Computed values

With r²SCAN+rVV10, we obtain for ZnAg2NaBr6 in C2/c an E_hull of 59 meV per atom, a cohesive energy (E_coh) of 2.59 eV atom⁻¹, a density of states at the Fermi level of 0.38 per eV per atom, an unrenormalised electronic heat capacity coefficient of 8.9 mJ/(mol K²) and a ρ_calc of 4.71 g/cm^3. With r²SCAN+rVV10, we obtain for Sn3SeS3 in Cmcm an E_hull of 127 meV per atom, a cohesive energy (E_coh) of 3.57 eV atom⁻¹, a density of states at the Fermi level of 0.38 per eV per atom, an unrenormalised electronic heat capacity coefficient of 6.37 mJ/(mol K²), a ρ_calc of 5.08 g/cm^3 and a formation enthalpy with spin-orbit coupling of -0.375 eV atom⁻¹. Calculations on Pt2Mg3Y4 in P2/m with r²SCAN yield an E_hull of 46 meV per atom, a cohesive energy (E_coh) of 4.33 eV atom⁻¹, a density of states at the Fermi level of 0.69 per eV per atom, an unrenormalised electronic heat capacity coefficient of 14.67 mJ/(mol K²), a ρ_calc of 5.96 g/cm^3 and a formation enthalpy with spin-orbit coupling of -0.661 eV atom⁻¹. With r²SCAN+U, we obtain for VTa3Sr4O12 in Im-3m an E_hull of 35 meV per atom, a density of states at the Fermi level of 0.13 per eV per atom, an unrenormalised electronic heat capacity coefficient of 6.0 mJ/(mol K²), a ρ_calc of 7.29 g/cm^3 and a formation enthalpy with spin-orbit coupling of -3.250 eV atom⁻¹. Calculations on Hf6VZn5 in Cmmm with r²SCAN yield an E_hull of 15 meV per atom, a cohesive energy (E_coh) of 4.38 eV atom⁻¹, a density of states at the Fermi level of 0.48 per eV per atom, an unrenormalised electronic heat capacity coefficient of 13.7 mJ/(mol K²), a ρ_calc of 11.23 g/cm^3 and a formation enthalpy with spin-orbit coupling of -0.201 eV atom⁻¹. Calculations on Pd4YCa3 in P4/mmm with r²SCAN yield an E_hull of 2 meV per atom, a cohesive energy (E_coh) of 4.08 eV atom⁻¹, a density of states at the Fermi level of 0.33 per eV per atom, an unrenormalised electronic heat capacity coefficient of 6.24 mJ/(mol K²) and a ρ_calc of 6.10 g/cm^3. Calculations on Bi2Rh3La in P2_1/m with r²SCAN yield an E_hull of 68 meV per atom, a cohesive energy (E_coh) of 4.59 eV atom⁻¹, a density of states at the Fermi level of 0.58 per eV per atom, an unrenormalised electronic heat capacity coefficient of 8.16 mJ/(mol K²), a ρ_calc of 10.93 g/cm^3 and a formation enthalpy with spin-orbit coupling of -0.402 eV atom⁻¹. Calculations on BiSnAg4 in F-43m with r²SCAN yield an E_hull of 108 meV per atom, a cohesive energy (E_coh) of 2.73 eV atom⁻¹, a density of states at the Fermi level of 0.32 per eV per atom, an unrenormalised electronic heat capacity coefficient of 4.56 mJ/(mol K²), a ρ_calc of 9.95 g/cm^3 and a formation enthalpy with spin-orbit coupling of 0.123 eV atom⁻¹. With r²SCAN, we obtain for Ba2Au6Ge in P-3m1 an E_hull of 107 meV per atom, a cohesive energy (E_coh) of 3.67 eV atom⁻¹, a density of states at the Fermi level of 0.30 per eV per atom, an unrenormalised electronic heat capacity coefficient of 6.30 mJ/(mol K²), a ρ_calc of 12.03 g/cm^3 and a formation enthalpy with spin-orbit coupling of -0.486 eV atom⁻¹. Calculations on SnFe2CsCl8 in C2/m with r²SCAN+U+rVV10 yield an E_hull of 163 meV per atom, a density of states at the Fermi level of 0.67 per eV per atom, an unrenormalised electronic heat capacity coefficient of 18.8 mJ/(mol K²), a ρ_calc of 3.08 g/cm^3 and a formation enthalpy with spin-orbit coupling of -1.263 eV atom⁻¹. With r²SCAN, we obtain for LaPd6Te2 in I4mm an E_hull of 95 meV per atom, a cohesive energy (E_coh) of 4.21 eV atom⁻¹, a density of states at the Fermi level of 0.40 per eV per atom, an unrenormalised electronic heat capacity coefficient of 8.46 mJ/(mol K²), a ρ_calc of 9.35 g/cm^3 and a formation enthalpy with spin-orbit coupling of -0.532 eV atom⁻¹. With r²SCAN+rVV10, we obtain for U2MgRb2Se6 in C2/m an E_hull of 18 meV per atom, a cohesive energy (E_coh) of 4.42 eV atom⁻¹, a density of states at the Fermi level of 0.24 per eV per atom, an unrenormalised electronic heat capacity coefficient of 6.2 mJ/(mol K²), a ρ_calc of 5.39 g/cm^3 and a formation enthalpy with spin-orbit coupling of -1.542 eV atom⁻¹. With r²SCAN, we obtain for NbVAs2 in Pnma an E_hull of 83 meV per atom, a cohesive energy (E_coh) of 4.85 eV atom⁻¹, a density of states at the Fermi level of 0.12 per eV per atom, an unrenormalised electronic heat capacity coefficient of 1.12 mJ/(mol K²) and a ρ_calc of 7.33 g/cm^3. Calculations on Pt2TaAl in P4/mmm with r²SCAN yield an E_hull of 60 meV per atom, a cohesive energy (E_coh) of 6.57 eV atom⁻¹, a density of states at the Fermi level of 0.58 per eV per atom, an unrenormalised electronic heat capacity coefficient of 5.44 mJ/(mol K²), a ρ_calc of 16.31 g/cm^3 and a formation enthalpy with spin-orbit coupling of -0.820 eV atom⁻¹. Calculations on La6GeS3Cl2 in C2/m with r²SCAN+rVV10 yield an E_hull of 0.0 meV per atom, a cohesive energy (E_coh) of 5.54 eV atom⁻¹, a density of states at the Fermi level of 0.49 per eV per atom, an unrenormalised electronic heat capacity coefficient of 13.7 mJ/(mol K²) and a ρ_calc of 5.66 g/cm^3. With r²SCAN, we obtain for Au5Pd3La4 in Pm an E_hull of 15 meV per atom, a cohesive energy (E_coh) of 4.64 eV atom⁻¹, a density of states at the Fermi level of 0.49 per eV per atom, an unrenormalised electronic heat capacity coefficient of 13.9 mJ/(mol K²), a ρ_calc of 11.23 g/cm^3 and a formation enthalpy with spin-orbit coupling of -0.882 eV atom⁻¹. With r²SCAN, we obtain for TiZr5 in Amm2 an E_hull of 47 meV per atom, a cohesive energy (E_coh) of 5.48 eV atom⁻¹, a density of states at the Fermi level of 0.80 per eV per atom, an unrenormalised electronic heat capacity coefficient of 11.28 mJ/(mol K²) and a ρ_calc of 6.20 g/cm^3. Calculations on In9Pd2Ca3 in Immm with r²SCAN yield an E_hull of 51 meV per atom, a cohesive energy (E_coh) of 3.10 eV atom⁻¹, a density of states at the Fermi level of 0.28 per eV per atom, an unrenormalised electronic heat capacity coefficient of 9.2 mJ/(mol K²) and a ρ_calc of 6.80 g/cm^3. Calculations on Mo6Nb5Hf in Immm with r²SCAN yield an E_hull of 37 meV per atom, a cohesive energy (E_coh) of 6.12 eV atom⁻¹, a density of states at the Fermi level of 0.71 per eV per atom, an unrenormalised electronic heat capacity coefficient of 20.2 mJ/(mol K²), a ρ_calc of 9.99 g/cm^3 and a formation enthalpy with spin-orbit coupling of -0.099 eV atom⁻¹. Calculations on RhCa3 in Pnma with r²SCAN yield an E_hull of 0.0 meV per atom, a cohesive energy (E_coh) of 3.23 eV atom⁻¹, a density of states at the Fermi level of 0.53 per eV per atom, an unrenormalised electronic heat capacity coefficient of 5.00 mJ/(mol K²) and a ρ_calc of 3.13 g/cm^3. Calculations on Ga3Co4Mg in R-3m with r²SCAN yield an E_hull of 46 meV per atom, a cohesive energy (E_coh) of 3.77 eV atom⁻¹, a density of states at the Fermi level of 0.30 per eV per atom, an unrenormalised electronic heat capacity coefficient of 5.60 mJ/(mol K²) and a ρ_calc of 8.05 g/cm^3. With r²SCAN, we obtain for Ta3SbS8 in P6_3mc an E_hull of 47 meV per atom, a cohesive energy (E_coh) of 5.09 eV atom⁻¹, a density of states at the Fermi level of 0.31 per eV per atom, an unrenormalised electronic heat capacity coefficient of 8.6 mJ/(mol K²), a ρ_calc of 5.66 g/cm^3 and a formation enthalpy with spin-orbit coupling of -0.917 eV atom⁻¹. Calculations on ordered Hf0.5Zr0.5Ga in Amm2 with r²SCAN yield an E_hull of 1 meV per atom, a cohesive energy (E_coh) of 5.10 eV atom⁻¹, a density of states at the Fermi level of 0.50 per eV per atom, an unrenormalised electronic heat capacity coefficient of 2.34 mJ/(mol K²), a ρ_calc of 9.01 g/cm^3 and a formation enthalpy with spin-orbit coupling of -0.663 eV atom⁻¹. Calculations on GeTaTe4 in Cmc2_1 with r²SCAN+rVV10 yield an E_hull of 53 meV per atom, a cohesive energy (E_coh) of 3.95 eV atom⁻¹, a density of states at the Fermi level of 0.49 per eV per atom, an unrenormalised electronic heat capacity coefficient of 6.96 mJ/(mol K²), a ρ_calc of 7.47 g/cm^3 and a formation enthalpy with spin-orbit coupling of -0.207 eV atom⁻¹. With r²SCAN, we obtain for Pt2MnSc in Pmmm an E_hull of 26 meV per atom, a cohesive energy (E_coh) of 5.68 eV atom⁻¹, a density of states at the Fermi level of 0.33 per eV per atom, an unrenormalised electronic heat capacity coefficient of 3.12 mJ/(mol K²), a ρ_calc of 12.5 g/cm^3 and a formation enthalpy with spin-orbit coupling of -0.995 eV atom⁻¹. With r²SCAN, we obtain for TmCu4Al8 in I4/mmm an E_hull of 0.0 meV per atom, a density of states at the Fermi level of 0.25 per eV per atom, an unrenormalised electronic heat capacity coefficient of 7.8 mJ/(mol K²) and a ρ_calc of 5.50 g/cm^3. Calculations on Ga6RuCa2 in P-3m1 with r²SCAN yield an E_hull of 105 meV per atom, a cohesive energy (E_coh) of 3.50 eV atom⁻¹, a density of states at the Fermi level of 0.30 per eV per atom, an unrenormalised electronic heat capacity coefficient of 6.39 mJ/(mol K²) and a ρ_calc of 5.94 g/cm^3. With r²SCAN, we obtain for RuBa2N3 in Cmce an E_hull of 72 meV per atom, a cohesive energy (E_coh) of 4.65 eV atom⁻¹, a density of states at the Fermi level of 0.45 per eV per atom, an unrenormalised electronic heat capacity coefficient of 6.30 mJ/(mol K²) and a ρ_calc of 6.10 g/cm^3. With r²SCAN, we obtain for Y2Sc3 in R-3m an E_hull of 97 meV per atom, a cohesive energy (E_coh) of 3.97 eV atom⁻¹, a density of states at the Fermi level of 1.05 per eV per atom, an unrenormalised electronic heat capacity coefficient of 12.40 mJ/(mol K²) and a ρ_calc of 3.62 g/cm^3. Calculations on MoWV in Amm2 with r²SCAN yield an E_hull of 10 meV per atom, a cohesive energy (E_coh) of 6.20 eV atom⁻¹, a density of states at the Fermi level of 0.42 per eV per atom, an unrenormalised electronic heat capacity coefficient of 2.97 mJ/(mol K²), a ρ_calc of 12.29 g/cm^3 and a formation enthalpy with spin-orbit coupling of -0.098 eV atom⁻¹. With r²SCAN, we obtain for V2P5 in Pnma an E_hull of 63 meV per atom, a cohesive energy (E_coh) of 4.27 eV atom⁻¹, a density of states at the Fermi level of 0.39 per eV per atom, an unrenormalised electronic heat capacity coefficient of 6.51 mJ/(mol K²) and a ρ_calc of 4.37 g/cm^3. With r²SCAN, we obtain for PdIr5Y6 in Immm an E_hull of 0.0 meV per atom, a cohesive energy (E_coh) of 6.25 eV atom⁻¹, a density of states at the Fermi level of 0.36 per eV per atom, an unrenormalised electronic heat capacity coefficient of 10.2 mJ/(mol K²), a ρ_calc of 11.01 g/cm^3 and a formation enthalpy with spin-orbit coupling of -0.860 eV atom⁻¹.